RbLi(NH2)2 (space group #62), hole carriers; r2SCAN with spin–orbit coupling; peak τ-scaled power factor σS²/τ at 300 K 8.4 ×10¹⁰ W/(m K² s); peak τ-scaled power factor σS²/τ at 600 K 9.6 ×10¹⁰ W/(m K² s); peak τ-scaled power factor σS²/τ at 900 K 9.4 ×10¹⁰ W/(m K² s)
alpha-Si3N4, silicon interstitial, growth conditions most conducive to defect formation; r2SCAN with HSE06 band edges; formation energy at the VBM for charge state -2 14.82 eV; formation energy at the VBM for charge state -3 21.02 eV; formation energy at the VBM for charge state -4 27.04 eV